Calculations on Pb₂MgReO₆ (Fm3̄m) with r2SCAN meta-GGA yield a magnetic moment per formula unit of 1.0 μB.

Calculations on alpha-Bi₂O₂(SeO₃) (Aem2) with r2SCAN meta-GGA yield a magnetic moment per formula unit of 0.00 μB.

Calculations on MgMn₂O₃ (Immm) with r2SCAN meta-GGA (remark: not the ground state) yield a magnetic moment per formula unit of 10.00 μB.

With r²SCAN+rVV10, we obtain for Rb₃CuBr₅ (Ibam) a magnetic moment per formula unit of 1.00 μB.

Calculations on Ag₃Sn₂Te₄ (C2/c) with r²SCAN+rVV10 yield a magnetic moment per formula unit of 0.00 μB.

With r²SCAN+rVV10, we obtain for Na₂SrTeI₂ (Ibam) a magnetic moment per formula unit of 0.00 μB.

With r2SCAN meta-GGA, we obtain for PbB₆ (Pm3̄m) a magnetic moment per formula unit of 0.00 μB.

With r²SCAN+D4, we obtain for BiCl₃ (Cmc2₁) a magnetic moment per formula unit of 0.00 μB.

With r2SCAN meta-GGA, we obtain for BaPdP (P21/c) a magnetic moment per formula unit of 0.00 μB.

With r²SCAN+rVV10, we obtain for WCo4Al (P-3m1) (remark: another spin order may be lower) a magnetic moment per formula unit of 6.70 μB.

With HSE06 hybrid DFT, we obtain for Sc₂MnNi (P4/mmm) (remark: another spin order may be lower) a magnetic moment per formula unit of 4.59 μB.

Calculations on BaSnCl₂F₂ (P4mm) with HSE06 hybrid DFT yield a magnetic moment per formula unit of 0.00 μB.